Computed values

r²SCAN+rVV10 with HSE06 band edges predicts that hexagonal ZnO(10-10) on top of 6H SiC(0001)B has a valence offset (film less substrate) of -2.17 eV and a conduction offset (film less substrate) of -2.57 eV.

r2SCAN gives rhombohedral ZrSi7C3Ge5 in No. 160 a density of states within about 0.4 eV of the Fermi level of 0.145 states/eV per atom.

LDA predicts that Sc6Ir3Ni2Pd in Cmmm has a density of states within about 0.4 eV of the Fermi level of 0.585 states/eV per atom.

r²SCAN+rVV10 predicts that orthorhombic Cs2NaAlP2 in No. 72 has a quadrupole coupling size (Na) of 3.47 MHz, a highest NQR line (Na) of 1.85 MHz, a field gradient Vzz (Al) of -0.23 ×10²¹ V/m², a field gradient's asymmetry (Al) of 0.87, a quadrupole coupling size (Al) of 0.831 MHz and a highest NQR line (Al) of 0.225 MHz.

r2SCAN predicts that tetragonal CaPdBN in No. 129 (remark: metallic, and in good metals electrons carry most of the heat) has a bulk over shear modulus of 1.96, a longitudinal sound speed of 6.38 km/s, a transverse sound speed of 3.52 km/s, a mean sound speed of 3.92 km/s, a Debye temperature of 491 K and a minimum lattice thermal conductivity of 1.3 W/(m K).

r²SCAN+rVV10 gives triclinic C14H18CdO12S2 in No. 2 a distance to the next valence band of 0.02 eV.

r2SCAN predicts that tetragonal Sc2AgAu2Zn3 in No. 115 has a permittivity at 633 nm (ε1) of -8.2 and a permittivity at 633 nm (ε2) of 9.4.

r2SCAN predicts that orthorhombic Ca2Rh2Ge in No. 43 has a unscreened plasma energy of free electrons of 2.79 eV, a least unscreened plasma energy over polarisations of 2.04 eV, a lowest plasmon of 10.59 eV, a plasmonic quality −ε1/ε2 at 633 nm of 0.01, a sunlight absorbed by an opaque piece of 48 % and a daylight through a 10 nm film of 33 %.